Simulation summary

BEEF-vdW predicts that the N interstitial in WTa (Fd3̄m) (remark: sensitive to the k-mesh) has a binding energy of one added N atom of 0.82 eV.